DFT results

crystal	space group	theory	result
Ba2Al2Bi3	C2/m	r²SCAN+rVV10	states at the Fermi level per eV per atom of its element (Ba 5d) 0.15; states at the Fermi level per eV per atom of its element (Al 3p) 0.12; states at the Fermi level per eV per atom of its element (Bi 6s) 0.018; states at the Fermi level per eV per atom of its element (Bi 6p) 0.17
Y4C2Te	#63	r²SCAN	states at the Fermi level per eV per atom of its element (Y 4d) 0.53; states at the Fermi level per eV per atom of its element (C 2p) 0.078; states at the Fermi level per eV per atom of its element (Te 5s) 0.006; states at the Fermi level per eV per atom of its element (Te 5p) 0.020
Co4Zr2HfAs4	#6	r²SCAN	states at the Fermi level per eV per atom of its element (Hf 5d) 0.44; states at the Fermi level per eV per atom of its element (Zr 4d) 0.31; states at the Fermi level per eV per atom of its element (Co 3d) 0.63; states at the Fermi level per eV per atom of its element (As 4s) 0.008; states at the Fermi level per eV per atom of its element (As 4p) 0.080
In4RuCa	#63	r²SCAN	states at the Fermi level per eV per atom of its element (Ca 3d) 0.50; states at the Fermi level per eV per atom of its element (Ru 4d) 1.19; states at the Fermi level per eV per atom of its element (In 5s) 0.056; states at the Fermi level per eV per atom of its element (In 5p) 0.44
AlAu6Cu2	#69	r²SCAN	states at the Fermi level per eV per atom of its element (Cu 3d) 0.12; states at the Fermi level per eV per atom of its element (Au 5d) 0.088; states at the Fermi level per eV per atom of its element (Al 3p) 0.46
AlY6S5	#12	r²SCAN	states at the Fermi level per eV per atom of its element (Y 4d) 0.53; states at the Fermi level per eV per atom of its element (Al 3p) 0.29; states at the Fermi level per eV per atom of its element (S 3p) 0.069
PrAuGe	P63mc	r²SCAN	states at the Fermi level per eV per atom of its element (Pr 5d) 0.54; states at the Fermi level per eV per atom of its element (Au 5d) 0.038; states at the Fermi level per eV per atom of its element (Ge 4s) 0.007; states at the Fermi level per eV per atom of its element (Ge 4p) 0.13
Pt4RhCo3	#51	r²SCAN	states at the Fermi level per eV per atom of its element (Co 3d) 0.93; states at the Fermi level per eV per atom of its element (Rh 4d) 1.20; states at the Fermi level per eV per atom of its element (Pt 5d) 0.44
SnInAu	#131	r²SCAN	states at the Fermi level per eV per atom of its element (Au 5d) 0.091; states at the Fermi level per eV per atom of its element (In 5s) 0.11; states at the Fermi level per eV per atom of its element (In 5p) 0.31; states at the Fermi level per eV per atom of its element (Sn 5s) 0.10; states at the Fermi level per eV per atom of its element (Sn 5p) 0.34
Pt3CoY2Ge4	#115	r²SCAN	states at the Fermi level per eV per atom of its element (Y 4d) 0.63; states at the Fermi level per eV per atom of its element (Co 3d) 0.65; states at the Fermi level per eV per atom of its element (Pt 5d) 0.24; states at the Fermi level per eV per atom of its element (Ge 4s) 0.071; states at the Fermi level per eV per atom of its element (Ge 4p) 0.29
Al5Pd2Zr	#139	r²SCAN	states at the Fermi level per eV per atom of its element (Zr 4d) 0.27; states at the Fermi level per eV per atom of its element (Pd 4d) 0.17; states at the Fermi level per eV per atom of its element (Al 3p) 0.13
TaBa3O6	#12	r²SCAN	states at the Fermi level per eV per atom of its element (Ba 5d) 0.054; states at the Fermi level per eV per atom of its element (Ta 5d) 0.009; states at the Fermi level per eV per atom of its element (O 2p) 0.73
Bi2Pt2ZrMg	#122	r²SCAN	states at the Fermi level per eV per atom of its element (Zr 4d) 0.097; states at the Fermi level per eV per atom of its element (Pt 5d) 0.007; states at the Fermi level per eV per atom of its element (Bi 6s) 0.003; states at the Fermi level per eV per atom of its element (Bi 6p) 0.012
Y3P2Te	#164	r²SCAN	states at the Fermi level per eV per atom of its element (Y 4d) 0.37; states at the Fermi level per eV per atom of its element (P 3p) 0.042; states at the Fermi level per eV per atom of its element (Te 5s) 0.003; states at the Fermi level per eV per atom of its element (Te 5p) 0.052
Al4FeSr	#51	r²SCAN	states at the Fermi level per eV per atom of its element (Sr 4d) 0.23; states at the Fermi level per eV per atom of its element (Fe 3d) 0.69; states at the Fermi level per eV per atom of its element (Al 3p) 0.18
Sn3PdBa2	#69	r²SCAN	states at the Fermi level per eV per atom of its element (Ba 5d) 0.49; states at the Fermi level per eV per atom of its element (Pd 4d) 0.34; states at the Fermi level per eV per atom of its element (Sn 5s) 0.019; states at the Fermi level per eV per atom of its element (Sn 5p) 0.57
Hg2Sr3Sb4	#12	r²SCAN+rVV10	states at the Fermi level per eV per atom of its element (Sr 4d) 0.097; states at the Fermi level per eV per atom of its element (Hg 5d) 0.011; states at the Fermi level per eV per atom of its element (Sb 5s) 0.010; states at the Fermi level per eV per atom of its element (Sb 5p) 0.18
Au2Mg3Sr	#191	r²SCAN	states at the Fermi level per eV per atom of its element (Sr 4d) 0.74; states at the Fermi level per eV per atom of its element (Au 5d) 0.043
AlAgV	#129	r²SCAN	states at the Fermi level per eV per atom of its element (V 3d) 0.84; states at the Fermi level per eV per atom of its element (Ag 4d) 0.041; states at the Fermi level per eV per atom of its element (Al 3p) 0.18
MnZr2Ge2	#12	r²SCAN	states at the Fermi level per eV per atom of its element (Zr 4d) 0.60; states at the Fermi level per eV per atom of its element (Mn 3d) 0.81; states at the Fermi level per eV per atom of its element (Ge 4s) 0.009; states at the Fermi level per eV per atom of its element (Ge 4p) 0.10
AlCuHf	#44	r²SCAN	states at the Fermi level per eV per atom of its element (Hf 5d) 0.97; states at the Fermi level per eV per atom of its element (Cu 3d) 0.12; states at the Fermi level per eV per atom of its element (Al 3p) 0.22
Ca2LaAg6	P6/mmm	r²SCAN	states at the Fermi level per eV per atom of its element (Ca 3d) 0.37; states at the Fermi level per eV per atom of its element (La 5d) 1.32; states at the Fermi level per eV per atom of its element (La 4f) 0.14; states at the Fermi level per eV per atom of its element (Ag 4d) 0.032
Ba7AsS5	Cmcm	r²SCAN+rVV10	states at the Fermi level per eV per atom of its element (Ba 5d) 0.31; states at the Fermi level per eV per atom of its element (As 4s) 0.008; states at the Fermi level per eV per atom of its element (As 4p) 0.081; states at the Fermi level per eV per atom of its element (S 3p) 0.018
PtPdCa2	#225	r²SCAN	states at the Fermi level per eV per atom of its element (Ca 3d) 0.15; states at the Fermi level per eV per atom of its element (Pd 4d) 0.076; states at the Fermi level per eV per atom of its element (Pt 5d) 0.13